Mg6ZnGa2 (No. 189) / LDA / volume of the conventional unit cell: 167.4 Å³ / number of formula units Z: 1
Li2Zn2AsP (P-4m2) / PBEsol / unit cell volume: 96.96 Å³ / number of atoms in the cell: 6
YNbGe (P4/nmm) / rev-vdW-DF2 / unit cell volume (Z = 2): 126.3 Å³ / volume per atom: 21.05 Å³
Sr2ZrTiO6 (No. 225) / PBE / unit cell volume: 531.9 Å³ / number of formula units Z: 4
V6AlGe (Pm-3) / HSE06 / volume of the conventional unit cell (Z = 1): 106.1 Å³
NaCuSe (P63/mmc) / r2SCAN / conventional cell volume (Z = 2): 119.5 Å³
Ru2Ir (No. 194) / r2SCAN / cell volume: 82.37 Å³ / number of atoms in the cell: 6
Ca3Ni7SiGe (No. 160) / HSEsol / conventional cell volume (hexagonal axes, Z = 3): 521.6 Å³